Task: estimate the r²SCAN result for Sn2PdRhBa (P4/nmm, no. 129).
Answer: real dielectric function ε1(633 nm) -7.4 and ε″(633 nm) 12